Compound  Space group  Method  Hull distance [meV per atom]  Crystal binding energy relative to isolated atoms [eV atom⁻¹]  Electronic DOS g(EF) [per eV per atom]  Unrenormalised electronic heat capacity coefficient [mJ/(mol K²)]  ρ_calc [g/cm3]
Mg5InAl  P4/mmm  r2SCAN meta-GGA  96  2.05  0.32  5.32  2.69